{"compound": "monoclinic Cd₂ScPd₂", "space_group": "C2/m", "method": "HSE12", "minimum optical phonon frequency ω_min at the Γ point (imaginary modes negative) [1/cm]": 66.50}
{"compound": "cubic LiHfRhGe", "space_group": "F4̄3m", "method": "PBEsol", "minimum optical phonon frequency ω_min at the Γ point (imaginary modes negative) [1/cm]": 172.7, "relative permittivity εr (electronic contribution, averaged over directions)": 17.13, "mean long-wavelength refractive index": 4.139, "Δn (ne − no)": 0.000}